First-principles data

Crystal & Space group & Functional & Result \\
\hline
CoZr3Si2 & Pnma, #62 & SevenNet-l3i5 (machine-learned potential) & unit cell volume (24 atoms) 427.4 Å³ \\
TbVO4 & I41/amd & PBE0 & cell volume V (24 atoms) 321.6 Å³ \\
CoMn2S2O4 & Cm, #8 & r2SCAN+rVV10 & unit cell volume 232.7 Å³; number of atoms in the cell 18 \\
CdMg3Ba4 & Im-3m, #229 & PBEsol & cell volume V 611.5 Å³; number of formula units Z 2 \\
barium zincate & R-3m, #166 & LDA & cell volume V (hexagonal axes) 252.2 Å³; number of atoms in the cell 12 \\
Al5WTaTi & P4/mmm, #123 & PET-OMAD-S (machine-learned potential) & unit cell volume (Z = 1) 125.5 Å³ \\
AmUS3 & Pnma, #62 & r2SCAN & volume of the unit cell 460.8 Å³; number of atoms in the cell 20 \\
MnBa2H7 & Cm, #8 & MS-B86bl & unit-cell volume 270.4 Å³; number of formula units Z 2 \\
NaCl-type silver chloride & - & PBEsol & unit cell volume 161.4 Å³; number of formula units Z 4; volume per atom 20.18 Å³ \\
Pb2SeTe & P-3m1, #164 & r2SCAN & unit cell volume 634.6 Å³; number of formula units Z 4; volume per atom 39.66 Å³ \\
Ga7AlSbP2As5 & Pm & PET-MAD-S 1.6 (machine-learned potential) & unit-cell volume 366.1 Å³; number of formula units Z 1 \\
Li3La4CuO4Te4 & P-42m & r2SCAN & unit cell volume (Z = 1) 340.8 Å³ \\